PBEsol+DMFT predicts that CoPtNi<sub>2</sub>Al<sub>4</sub> [P4mm] has an electronic specific-heat coefficient γ of 16.496 mJ/(mol K²).
PBEsol+DMFT predicts that RhPt<sub>2</sub>Ni<sub>2</sub>Al<sub>5</sub> [P4/mmm] has an electronic specific-heat coefficient γ of 8.38 mJ/(mol K²).
PBEsol+DMFT predicts that Hf<sub>5</sub>Co [P4/mmm] has an electronic specific-heat coefficient γ of 17.958 mJ/(mol K²).
PBEsol+DMFT gives MoNi<sub>7</sub> [Fm-3m] an electronic specific-heat coefficient γ of 29.640 mJ/(mol K²).
PBEsol+DMFT predicts that MoPt<sub>3</sub> [Pm-3m] has an electronic specific-heat coefficient γ of 25.368 mJ/(mol K²).
PBEsol+DMFT gives CaFe2Al3 [P4/mmm] an electronic specific-heat coefficient γ of 58.776 mJ/(mol K²).
PBEsol+DMFT gives HfTiGeSi<sub>3</sub> [C2] an electronic specific-heat coefficient γ of 5.196 mJ/(mol K²).
PBEsol+DMFT gives ordered Ta<sub>0.5</sub>Nb<sub>0.5</sub>C [P-6m2] an electronic specific-heat coefficient γ of 1.744 mJ/(mol K²).
PBEsol+DMFT gives a (110)-cut slab of Ti<sub>2</sub>CO (~8 Å thick, outermost Ti replaced by Ni) an electronic specific-heat coefficient γ of 9.972 mJ/(mol K²).
PBEsol+DMFT predicts that NbAu<sub>4</sub> [I4/m] has an electronic specific-heat coefficient γ of 15.130 mJ/(mol K²).
PBEsol+DMFT gives V<sub>7</sub>Rh [Im-3m] an electronic specific-heat coefficient γ of 30.968 mJ/(mol K²).
PBEsol+DMFT gives TiCu<sub>2</sub>Al [P4/mmm] an electronic specific-heat coefficient γ of 11.776 mJ/(mol K²).
PBEsol+DMFT predicts that MoPt<sub>2</sub> [Cmmm] has an electronic specific-heat coefficient γ of 5.817 mJ/(mol K²).
PBEsol+DMFT predicts that Nb<sub>2</sub>VS<sub>4</sub>Te<sub>2</sub> [P3m1] has an electronic specific-heat coefficient γ of 41.562 mJ/(mol K²).
PBEsol+DMFT gives Rh<sub>3</sub>Al [P4/mbm] an electronic specific-heat coefficient γ of 7.848 mJ/(mol K²).
PBEsol+DMFT gives Zn<sub>2</sub>CoNi [C2/m] an electronic specific-heat coefficient γ of 25.404 mJ/(mol K²).
PBEsol+DMFT predicts that NiGe [Pm-3m] has an electronic specific-heat coefficient γ of 2.574 mJ/(mol K²).
PBEsol+DMFT gives PtPdNi2 [R3m] an electronic specific-heat coefficient γ of 51.84 mJ/(mol K²).
PBEsol+DMFT gives Hf<sub>2</sub>VN<sub>2</sub> [C2/m] an electronic specific-heat coefficient γ of 5.815 mJ/(mol K²).
PBEsol+DMFT predicts that Nb<sub>6</sub>NiGa [Pm-3] has an electronic specific-heat coefficient γ of 34.816 mJ/(mol K²).
PBEsol+DMFT predicts that CuVO<sub>3</sub> [Cmcm] has an electronic specific-heat coefficient γ of 27.625 mJ/(mol K²).
PBEsol+DMFT gives Mn<sub>3</sub>Ge [P6<sub>3</sub>/mmc] an electronic specific-heat coefficient γ of 77.92 mJ/(mol K²). When Mn3Ge (phase not stated) is measured, the Sommerfeld coefficient is 22.48 mJ/(mol K²) (single crystal, fit over 2-15 K, low-temperature specific heat).
PBEsol+DMFT gives MnCoAl<sub>4</sub> [P4/mmm] an electronic specific-heat coefficient γ of 35.400 mJ/(mol K²).
PBEsol+DMFT predicts that anti-CdI2-type Ti2O [P-3m1] has an electronic specific-heat coefficient γ of 3.030 mJ/(mol K²).